Computed values

Crystal	Space group	Functional	Result
γ-CuTi-type TiAg	-	r2SCAN meta-GGA	imaginary dielectric function ε_2 (interband only) at 3 eV 9.3; imaginary dielectric function ε_2 (interband only) at 5 eV 5.8
NiSiTe	No. 29	r2SCAN meta-GGA	imaginary dielectric function ε_2 (interband only) at 3 eV 28; imaginary dielectric function ε_2 (interband only) at 5 eV 9.2
Sr₂RuRhGe₂	No. 115	r2SCAN meta-GGA	imaginary dielectric function ε_2 (interband only) at 0.5 eV 1.3; imaginary dielectric function ε_2 (interband only) at 0.75 eV 6.8; imaginary dielectric function ε_2 (interband only) at 1 eV 27; imaginary dielectric function ε_2 (interband only) at 1.25 eV 24; imaginary dielectric function ε_2 (interband only) at 1.5 eV 19; imaginary dielectric function ε_2 (interband only) at 2 eV 13
HfOs2	P63/mmc	r2SCAN meta-GGA	imaginary dielectric function ε_2 (interband only) at 0.5 eV 129; imaginary dielectric function ε_2 (interband only) at 0.75 eV 76; imaginary dielectric function ε_2 (interband only) at 1 eV 61; imaginary dielectric function ε_2 (interband only) at 1.25 eV 52; imaginary dielectric function ε_2 (interband only) at 1.5 eV 39; imaginary dielectric function ε_2 (interband only) at 2 eV 34
Sr₂Au₇Ga₂	No. 12	r2SCAN meta-GGA	imaginary dielectric function ε_2 (interband only) at 3 eV 5.5; imaginary dielectric function ε_2 (interband only) at 5 eV 4.9
Hf₃Al₂	No. 136	r2SCAN meta-GGA	imaginary dielectric function ε_2 (interband only) at 3 eV 12; imaginary dielectric function ε_2 (interband only) at 5 eV 8.3
La₂NiAg₃	No. 25	r2SCAN meta-GGA	imaginary dielectric function ε_2 (interband only) at 0.5 eV 54; imaginary dielectric function ε_2 (interband only) at 0.75 eV 48; imaginary dielectric function ε_2 (interband only) at 1 eV 37; imaginary dielectric function ε_2 (interband only) at 1.25 eV 29; imaginary dielectric function ε_2 (interband only) at 1.5 eV 21; imaginary dielectric function ε_2 (interband only) at 2 eV 12
Ca₂Au₂In₃Al	No. 8	r2SCAN meta-GGA	imaginary dielectric function ε_2 (interband only) at 3 eV 14; imaginary dielectric function ε_2 (interband only) at 5 eV 4.2
Sr3Cu9Si2	Immm	r2SCAN meta-GGA	imaginary dielectric function ε_2 (interband only) at 0.5 eV 41; imaginary dielectric function ε_2 (interband only) at 0.75 eV 28; imaginary dielectric function ε_2 (interband only) at 1 eV 27; imaginary dielectric function ε_2 (interband only) at 1.25 eV 26; imaginary dielectric function ε_2 (interband only) at 1.5 eV 20; imaginary dielectric function ε_2 (interband only) at 2 eV 12
AgNiF2	R-3m	r²SCAN+U+rVV10	imaginary dielectric function ε_2 (interband only) at 3 eV 0.79; imaginary dielectric function ε_2 (interband only) at 5 eV 2.5
Y2AgSn	Amm2	r2SCAN meta-GGA	imaginary dielectric function ε_2 (interband only) at 0.5 eV 37; imaginary dielectric function ε_2 (interband only) at 0.75 eV 22; imaginary dielectric function ε_2 (interband only) at 1 eV 23; imaginary dielectric function ε_2 (interband only) at 1.25 eV 25; imaginary dielectric function ε_2 (interband only) at 1.5 eV 17; imaginary dielectric function ε_2 (interband only) at 2 eV 15
In	No. 63	r2SCAN meta-GGA	imaginary dielectric function ε_2 (interband only) at 0.5 eV 41; imaginary dielectric function ε_2 (interband only) at 0.75 eV 57; imaginary dielectric function ε_2 (interband only) at 1 eV 70; imaginary dielectric function ε_2 (interband only) at 1.25 eV 49; imaginary dielectric function ε_2 (interband only) at 1.5 eV 31; imaginary dielectric function ε_2 (interband only) at 2 eV 15
MgRhAuZn	No. 47	r2SCAN meta-GGA	imaginary dielectric function ε_2 (interband only) at 3 eV 13; imaginary dielectric function ε_2 (interband only) at 5 eV 5.5
Rh₄Ir₃Cu	No. 12	r2SCAN meta-GGA	imaginary dielectric function ε_2 (interband only) at 3 eV 16; imaginary dielectric function ε_2 (interband only) at 5 eV 4.7
YScSb₂	No. 166	r²SCAN+rVV10	imaginary dielectric function ε_2 (interband only) at 0.5 eV 3.8; imaginary dielectric function ε_2 (interband only) at 0.75 eV 1.1; imaginary dielectric function ε_2 (interband only) at 1 eV 12; imaginary dielectric function ε_2 (interband only) at 1.25 eV 16; imaginary dielectric function ε_2 (interband only) at 1.5 eV 16; imaginary dielectric function ε_2 (interband only) at 2 eV 14
Pd3Sn2S2	I213	r2SCAN meta-GGA	imaginary dielectric function ε_2 (interband only) at 0.5 eV 93; imaginary dielectric function ε_2 (interband only) at 0.75 eV 61; imaginary dielectric function ε_2 (interband only) at 1 eV 35; imaginary dielectric function ε_2 (interband only) at 1.25 eV 22; imaginary dielectric function ε_2 (interband only) at 1.5 eV 16; imaginary dielectric function ε_2 (interband only) at 2 eV 13
La₂Ni₃Ga	No. 69	r2SCAN meta-GGA	imaginary dielectric function ε_2 (interband only) at 3 eV 13; imaginary dielectric function ε_2 (interband only) at 5 eV 4.6
Y₃Ir₃Ga	No. 63	r2SCAN meta-GGA	imaginary dielectric function ε_2 (interband only) at 0.5 eV 62; imaginary dielectric function ε_2 (interband only) at 0.75 eV 47; imaginary dielectric function ε_2 (interband only) at 1 eV 34; imaginary dielectric function ε_2 (interband only) at 1.25 eV 29; imaginary dielectric function ε_2 (interband only) at 1.5 eV 26; imaginary dielectric function ε_2 (interband only) at 2 eV 16
BaScBi₂	No. 12	r²SCAN+rVV10	imaginary dielectric function ε_2 (interband only) at 3 eV 9.5; imaginary dielectric function ε_2 (interband only) at 5 eV 8.6
Rh₈SbTe₂	No. 71	r2SCAN meta-GGA	imaginary dielectric function ε_2 (interband only) at 3 eV 13; imaginary dielectric function ε_2 (interband only) at 5 eV 6.9
Hf₂ZrNi₂AuZn₃	No. 38	r2SCAN meta-GGA	imaginary dielectric function ε_2 (interband only) at 3 eV 13; imaginary dielectric function ε_2 (interband only) at 5 eV 8.4
SrCu2Si	Cmcm	r2SCAN meta-GGA	imaginary dielectric function ε_2 (interband only) at 3 eV 8.2; imaginary dielectric function ε_2 (interband only) at 5 eV 5.8
Ti₂Ni₉Zn	No. 123	r2SCAN meta-GGA	imaginary dielectric function ε_2 (interband only) at 3 eV 19; imaginary dielectric function ε_2 (interband only) at 5 eV 7.5
PdRhTe4	P2/m	r²SCAN+rVV10	imaginary dielectric function ε_2 (interband only) at 3 eV 10; imaginary dielectric function ε_2 (interband only) at 5 eV 3.6
CaMg8Ni4	I4/mmm	r2SCAN meta-GGA	imaginary dielectric function ε_2 (interband only) at 0.5 eV 92; imaginary dielectric function ε_2 (interband only) at 0.75 eV 41; imaginary dielectric function ε_2 (interband only) at 1 eV 25; imaginary dielectric function ε_2 (interband only) at 1.25 eV 19; imaginary dielectric function ε_2 (interband only) at 1.5 eV 18; imaginary dielectric function ε_2 (interband only) at 2 eV 17
In4Se	I4/m	r²SCAN+rVV10	imaginary dielectric function ε_2 (interband only) at 3 eV 14; imaginary dielectric function ε_2 (interband only) at 5 eV 3.4
Nb₁₂IrSn₃	No. 47	r2SCAN meta-GGA	imaginary dielectric function ε_2 (interband only) at 0.5 eV 116; imaginary dielectric function ε_2 (interband only) at 0.75 eV 69; imaginary dielectric function ε_2 (interband only) at 1 eV 52; imaginary dielectric function ε_2 (interband only) at 1.25 eV 46; imaginary dielectric function ε_2 (interband only) at 1.5 eV 37; imaginary dielectric function ε_2 (interband only) at 2 eV 30
V₆MnGa	No. 200	r2SCAN meta-GGA	imaginary dielectric function ε_2 (interband only) at 3 eV 21; imaginary dielectric function ε_2 (interband only) at 5 eV 10
Y₂NiPtGa₄	No. 38	r2SCAN meta-GGA	imaginary dielectric function ε_2 (interband only) at 0.5 eV 38; imaginary dielectric function ε_2 (interband only) at 0.75 eV 25; imaginary dielectric function ε_2 (interband only) at 1 eV 20; imaginary dielectric function ε_2 (interband only) at 1.25 eV 20; imaginary dielectric function ε_2 (interband only) at 1.5 eV 26; imaginary dielectric function ε_2 (interband only) at 2 eV 21
LaYGa₂	No. 225	r2SCAN meta-GGA	imaginary dielectric function ε_2 (interband only) at 3 eV 14; imaginary dielectric function ε_2 (interband only) at 5 eV 5.2
Ni₂₁Zn₂B₂₀	No. 139	r2SCAN meta-GGA	imaginary dielectric function ε_2 (interband only) at 0.5 eV 61; imaginary dielectric function ε_2 (interband only) at 0.75 eV 33; imaginary dielectric function ε_2 (interband only) at 1 eV 28; imaginary dielectric function ε_2 (interband only) at 1.25 eV 26; imaginary dielectric function ε_2 (interband only) at 1.5 eV 18; imaginary dielectric function ε_2 (interband only) at 2 eV 14
LaPdAg4	F-43m	r2SCAN meta-GGA	imaginary dielectric function ε_2 (interband only) at 3 eV 6.2; imaginary dielectric function ε_2 (interband only) at 5 eV 6.7